r2SCAN meta-GGA gives V$_2$Co$_2$GaSb (I$\bar{4}$2d) (at 300 K) a single-grain lattice thermal conductivity κ$_l$ (a axis, 100 nm grain) of 9.0 W/(m K), a grain-interior phonon thermal conductivity parallel to b at 100 nm grain size of 9.0 W/(m K) and a κ$_L$ along c in a single 100 nm grain of 7.2 W/(m K).

r2SCAN meta-GGA gives SmSbO$_4$ (P2$_1$/c) an electron effective mass along b of 0.48 mₑ, an electron effective mass along a direction 8° from the reciprocal axis c* of 0.54 mₑ and an effective mass of electrons at an angle of 8° to the crystallographic a axis of 0.68 mₑ.

r2SCAN meta-GGA gives Ti$_{12}$Ga$_3$Al (P4/mmm) a max. atomic-sphere spin moment m$_s$ of 0.49 μ_B and an energy difference E$_{non}$-AM − E$_{AM}$ between the most stable non-altermagnetic and altermagnetic orders of -6.4 meV per magnetic atom.

HSE06 hybrid DFT gives WC-type MoN a density of states N(E) averaged over approximately E$_F$ ± 0.2 eV of 0.426 states/eV per atom and an average electron speed at the Fermi level of 8.081 10⁵ m/s.

r2SCAN meta-GGA predicts that Ca$_3$SiH$_2$ (Cmcm) has a band gap E$_g$ neglecting spin-orbit coupling (r2SCAN) of 0.59 eV.

HSE06 hybrid DFT gives a defect pair of As on the Si site and a vacant Ge site in zinc-blende SiGe (an ordered alloy) (remark: As_Si–v_Ge(-1) can rearrange into a lower defect; As_Si–v_Ge(-2) can rearrange into a lower defect) a charge-state transition level (-2/-1) referenced to the VBM of 1.00 eV and a charge-state transition level (-2/-1) under the CBM of 0.10 eV.

r2SCAN+rVV10 gives C$_7$H$_6$N$_4$Zn (C2/c) a m* of holes at 6° from the normal to (100) of 2.9 mₑ, an effective mass of holes at 6° to the c-axis of 10 mₑ and a m$_h$* along b of 21 mₑ.

r2SCAN meta-GGA gives Ni6AlGe (P4/mmm) a 4p-projected electron count per Ge site in the occupied bands of 3.2 and an occupied Ge 4p band center relative to the Fermi level of -4.84 eV.

PBEsol on HSE06 bands+SOC gives LiYAuAl (F$\bar{4}$3m) a mean mobility of electrons over crystal directions at 300 K of 136.6 cm²/(V s) and a hole mobility μ$_h$ at 300 K (averaged over directions) of 254.3 cm²/(V s).

r2SCAN meta-GGA predicts that CeCr$_2$B$_6$ (Immm) has an elastic constant C$_{44}$ of 241 GPa, an elastic constant C$_{55}$ of 242 GPa and an elastic constant C$_{66}$ of 242 GPa.

r2SCAN+rVV10 predicts that amorphous Si95Mg5 oxide (remark: a learned potential made the glass) has a harmonic lattice specific heat C$_V$ at 100 K of 0.262 J g⁻¹ K⁻¹, a harmonic lattice specific heat C$_V$ at 150 K of 0.414 J g⁻¹ K⁻¹, a harmonic lattice specific heat C$_V$ at 200 K of 0.541 J g⁻¹ K⁻¹, a harmonic lattice specific heat C$_V$ at 250 K of 0.648 J g⁻¹ K⁻¹, a harmonic lattice specific heat C$_V$ at 300 K of 0.739 J g⁻¹ K⁻¹ and a harmonic lattice specific heat C$_V$ at 400 K of 0.878 J g⁻¹ K⁻¹.

r2SCAN+rVV10 predicts that NaAu(CN$_3$S$_2$)$_2$·3H$_2$O (P$\bar{1}$) has an elastic constant C$_{45}$ of 0.3 GPa, an elastic constant C$_{46}$ of 0.2 GPa and an elastic constant C$_{56}$ of 2.2 GPa.

r2SCAN meta-GGA predicts that Zr$_5$Fe$_4$Ir (P4/mmm) has an avg. Im ε$_{inter}$ for λ from 800 to 2500 nm of 33.

r2SCAN meta-GGA gives La3Cu3Ga2 (Cmcm) a spectral extent of optical hyperbolicity of 0.00 eV and an avg. Im ε$_{inter}$ for λ from 800 to 2500 nm of 45.

HSE06 hybrid DFT predicts that In$_5$P$_2$Bi$_3$ (I$\bar{4}$m2) has a density of states N(E) averaged over approximately E$_F$ ± 0.2 eV of 0.035 states/eV per atom.

HSE06+SOC predicts that BaSi$_2$P$_2$ (P4$_2$mc) has an intrinsic electrical conductivity in the a direction divided by the relaxation time at 900 K of 0.0021 ×10¹⁸ per Ω m s and an undoped electrical conductivity over relaxation time along the c axis at 900 K of 0.0015 ×10¹⁸ per Ω m s.

HSE06 hybrid DFT gives BaSrZnAs$_2$ (Cmc2$_1$) a calculated bandgap of 1.1 eV.

DFT-LDA predicts that a sheet of C3N2H4I (C2/m) (1 layer) has a cleaving energy of 0.3 J/m².

r2SCAN meta-GGA gives Ca$_2$Ag$_5$Au$_4$ (Fmmm) a L* value of 87, an a* coordinate in CIELAB color space of -2, a CIELAB b* (+ yellow, − blue) of 11 and a C* (CIELAB color) of 11.

r2SCAN with HSE06 band edges gives Mn on the Mg site in CaMgSi$_2$O$_6$ (C2/c) (remark: further charges may be stable; Its formation energy is below zero at every Fermi level, so either the crystal takes up this defect in bulk, or a competing phase that would limit it isn't listed) a charge-state transition level (+1/+2) referenced to the VBM of 0.62 eV, a charge-state transition level (+1/+2) under the CBM of 5.89 eV, a charge-state transition level (0/+1) referenced to the VBM of 2.52 eV and a charge-state transition level (0/+1) under the CBM of 3.98 eV.

derived from HSE06, and from the study of self-trapping (r2SCAN+rVV10, with the carrier's self-interaction removed) gives Al$_8$O$_7$Cl$_8$ (Cmm2) a calculated band gap minus the self-trapped hole level depth of 1.96 eV.

r2SCAN meta-GGA gives BaRuGaP (P4/nmm) a 400–700 nm absorption cross section per volume of a sphere in water in the small-particle limit of 25 μm²/μm³ and a 700–1350 nm absorption cross section per volume of a sphere in water in the small-particle limit of 6.5 μm²/μm³.

HSE06 hybrid DFT gives TiTcRuSb (F-43m) a calculated lowest direct bandgap of 1.17 eV, a calculated energy gap including spin-orbit interaction of 0.67 eV and a calculated direct gap E$_g$,dir with spin-orbit coupling included of 1.17 eV.

r2SCAN meta-GGA predicts that Rh$_4$GaAs (Pmc2$_1$) has a Rh 4d projected DOS at the Fermi level (states/eV per Rh atom) of 1.09, a Ga 4s projected DOS at the Fermi level (states/eV per Ga atom) of 0.045, a Ga 4p projected DOS at the Fermi level (states/eV per Ga atom) of 0.12, an As 4s projected DOS at the Fermi level (states/eV per As atom) of 0.032 and an As 4p projected DOS at the Fermi level (states/eV per As atom) of 0.14.

r2SCAN meta-GGA gives the (110) surface of CaY2Au2CuIn3 (Amm2) (7.1 Å film) (remark: doubtful) a density of states N(E) averaged over approximately E$_F$ ± 0.2 eV of 0.498 states/eV per atom.

HSE06 hybrid DFT gives GeRuSe (Pmn21) a calculated lowest direct bandgap of 1.49 eV and a calculated energy gap including spin-orbit interaction of 1.10 eV.

r2SCAN meta-GGA predicts that La$_2$Pd$_5$ (Cccm) has an interband ε$_2$ at 0.5 eV of 67, an interband ε$_2$ at 0.75 eV of 42, an interband ε$_2$ at 1 eV of 24, an interband ε$_2$ at 1.25 eV of 19, an interband ε$_2$ at 1.5 eV of 17 and an interband ε$_2$ at 2 eV of 15.

r2SCAN meta-GGA gives AuIrS4 (P2/m) a bulk modulus of 69 GPa.

r2SCAN meta-GGA gives Sc$_4$GaSbO (Cmcm) a (ρλ)_max (worst transport axis) of 32.2 ×10⁻¹⁶ Ω m² and a transport spin polarisation of 20 %.

r2SCAN meta-GGA predicts that PbCdAs$_2$O$_7$ (P$\bar{1}$) has a 6s-projected electron count per Pb site in the occupied bands of 1.9, an occupied Pb 6s band centre relative to the VBM of -4.75 eV, a 6p-projected electron count per Pb site in the occupied bands of 0.8, an occupied Pb 6p band centre relative to the VBM of -2.93 eV, a 4d-projected electron count per Cd site in the occupied bands of 9.9 and an occupied Cd 4d band centre relative to the VBM of -6.05 eV.

r2SCAN meta-GGA predicts that Ba$_2$Zn$_3$F$_{10}$ (C2/m) has a bulk modulus of 76 GPa.

r2SCAN+rVV10 predicts that SrBiAuSe$_3$ (P2$_1$/m) has a Sr 4d projected DOS at the Fermi level (states/eV per Sr atom) of 0.022, a Bi 6s projected DOS at the Fermi level (states/eV per Bi atom) of 0.001, a Bi 6p projected DOS at the Fermi level (states/eV per Bi atom) of 0.009, an Au 5d projected DOS at the Fermi level (states/eV per Au atom) of 0.12 and a Se 4p projected DOS at the Fermi level (states/eV per Se atom) of 0.084.